{"formula": "Tl3CeY2S6", "sg": "C2/m", "xc": "r2SCAN+rVV10", "effective mass of electrons at an angle of 14° to the normal of the ab plane [m0]": 2.0, "electron effective mass at 14° from the a axis [m0]": 3.4, "m_e* along b [m0]": 6.1}
{"formula": "Na2Sc2USe6", "sg": "C2/m", "xc": "r2SCAN+rVV10", "electron effective mass at 4° from the a axis [m0]": 7.1, "m_e* along b [m0]": 11, "effective mass of electrons at an angle of 4° to the normal of the ab plane [m0]": 36}
{"formula": "triclinic InHg2NaBr4", "sg": "P1", "xc": "r2SCAN+rVV10", "electron effective mass along an axis tilted 11 degrees from [101] [m0]": 0.71, "electron effective mass along an axis tilted 11 degrees from [10−1] [m0]": 0.86, "m_e* at 6° from b [m0]": 4.6}
{"formula": "trigonal Cr2NaK3Br9", "sg": "P-3m1", "xc": "r2SCAN+U+rVV10", "effective mass of conduction electrons within the a–b plane [m0]": 0.52, "electron mass parallel to the c-axis [m0]": 0.78}
{"formula": "orthorhombic CrGaCdO4", "sg": "Imma", "xc": "r2SCAN+U", "electron mass parallel to the c-axis [m0]": 0.32, "m_e* along b [m0]": 0.32, "electron effective mass along the a axis [m0]": 0.34}
{"formula": "weissbergite (thallium antimony disulfide)", "sg": "P-1", "xc": "r2SCAN+rVV10", "electron effective mass at 12° from the a axis [m0]": 0.35, "electron effective mass at 16° from the normal to the ac plane [m0]": 1.3, "effective mass of electrons at an angle of 3° to the normal of the ab plane [m0]": 1.7}
{"formula": "hexagonal gallium monosulfide", "sg": "P-6m2", "xc": "r2SCAN+rVV10", "effective mass of conduction electrons within the a–b plane [m0]": 0.47, "electron mass parallel to the c-axis [m0]": 1.2}
{"formula": "Cs2RbAg3P2", "sg": "R-3m", "xc": "r2SCAN+rVV10", "effective mass of conduction electrons within the a–b plane [m0]": 0.40, "electron mass parallel to the c-axis [m0]": 1.3}